| Crystal | Symmetry | Theory | Result |
|---|---|---|---|
| Ti4InC2O | P-6m2 | HSE06 | elastic modulus C33 360.6 GPa; elastic modulus C44 110.4 GPa; Voigt-Reuss-Hill Poisson ratio ν_VRH 0.205; aggregate compressional wave velocity VP 7.814 km/s; transverse sound velocity vt of the polycrystalline aggregate 4.759 km/s; θD from the mean sound velocity 678.9 K |
| Fm-3m Rh(100) on P63/mmc Hf(0001), fit 2 | - | r2SCAN+rVV10 | work per unit area to separate the interface into two free surfaces 6.52 J m-2; shortest interatomic distance across the interface 2.54 Å; Φ(Rh) − Φ(Hf) 0.546 eV |